Within PBEsol, tantalum germanide (Ta2Ge) (P-3m1) is found to have a cell volume (Z = 1) of 53.29 Å³.

CsMgZn3As3 (Pmm2) was studied in MACE-MPA-0 (machine-learned potential), where its volume of the unit cell equals 200.2 Å³ and its number of formula units Z equals 1.

Within r2SCAN+rVV10, strontium iodide (Pnma) is found to have a volume of the conventional unit cell of 507.6 Å³ and a number of atoms in the cell of 12.

barium iron tin oxide (Ba2FeSnO6) (Cm) was studied in r2SCAN, where its unit cell volume (Z = 4) equals 563.2 Å³.

europium copper phosphide (EuCuP) (P6_3/mmc) was studied in r2SCAN, where its unit cell volume equals 116.4 Å³ and its number of formula units Z equals 2.

Within r2SCAN, dysprosium iron germanide (Dy3Fe6Ge5) (Immm) is found to have a conventional cell volume of 464.0 Å³, a number of atoms in the cell of 28 and a volume per atom of 16.57 Å³.

Within HSE06, lithium scandium carbide (LiScC) (Pnma) is found to have a volume of the conventional unit cell (Z = 4) of 135.4 Å³.

Within PET-OMat-S (machine-learned potential), the Ti-Mo-Cu compound Ti3Mo2Cu (P4/mmm) is found to have a unit-cell volume (Z = 1) of 93.10 Å³.

barium fluoride (P4/nmm) was studied in r2SCAN0, where its volume of the unit cell (Z = 2) equals 107.6 Å³.

lithium iron molybdenum oxide (Li4Fe3MoO8) (C222) was studied in r2SCAN+U, where its unit cell volume (32 atoms) equals 295.4 Å³ and its volume per atom equals 9.230 Å³.

UVN2 (Pnma) was studied in r2SCAN, where its unit cell volume equals 184.8 Å³ and its number of atoms in the cell equals 16.

Within MACE-MPA-0 (machine-learned potential), barium zirconium selenide (Cmmm) is found to have a unit-cell volume (20 atoms) of 589.3 Å³.

Within LDA, HgSe (I-43m) is found to have a unit cell volume (Z = 8) of 576.5 Å³.

Within PBEsol, the Mo-Cu-Pt-Ni compound Mo4CuPt2Ni (Amm2) is found to have a conventional cell volume (Z = 2) of 225.2 Å³.

Within PBEsol, yttrium bismuth vanadium oxide (YBiV2O8) (I-4) is found to have a volume of the conventional unit cell of 290.8 Å³ and a number of formula units Z of 2.

ordered BaSrSn0.5Ge0.5S4 (Pm) was studied in r2SCAN, where its volume of the unit cell (14 atoms) equals 389.3 Å³.

indium vanadium molybdenum oxide (In7V8MoO28) (P1) was studied in r2SCAN+U, where its unit-cell volume (Z = 1) equals 590.0 Å³ and its volume per atom equals 13.41 Å³.

Within r2SCAN, the Ag-Ni-Sn compound Ag5NiSn2 (Pmm2) is found to have a unit cell volume (Z = 1) of 142.0 Å³ and a volume per atom of 17.75 Å³.

Li2RaSiSe4 (I-42m) was studied in r2SCAN, where its conventional cell volume (Z = 2) equals 419.8 Å³.

Na2SiO3 (Cmc21) was studied in MACE-MPA-0 (machine-learned potential), where its cell volume (24 atoms) equals 320.5 Å³.

titanite (calcium titanium silicate) (C2/c) was studied in r2SCAN+rVV10, where its unit cell volume equals 364.5 Å³ and its number of atoms in the cell equals 32.

magnesium zinc telluride (Mg2Zn3Te5) (I-4m2) was studied in WC, where its cell volume equals 601.0 Å³ and its number of formula units Z equals 2.

Within PBEsol, antifluorite lithium sulphide is found to have a unit cell volume (Z = 4) of 184.7 Å³.

GaIn4As5 (Imm2) was studied in PET-OMat-S (machine-learned potential), where its conventional cell volume (20 atoms) equals 568.4 Å³.